First-principles data

r2SCAN+rVV10 predicts that half-Heusler LiAlGe(110) on top of tetragonal CuGaSe2(101) has a W_sep of 1.07 J/m2, a shortest film–substrate distance of 2.32 Å and an interface dipole potential of -0.359 eV.
r2SCAN+U and PBEsol+U gives NiGaF6 in R-3 a position of the strongest infrared absorption band of 542 1/cm, an intensity of the strongest IR band of 1034 km/mol, a total integrated IR intensity of 2827 km/mol and a highest polar LO phonon frequency of 640 1/cm.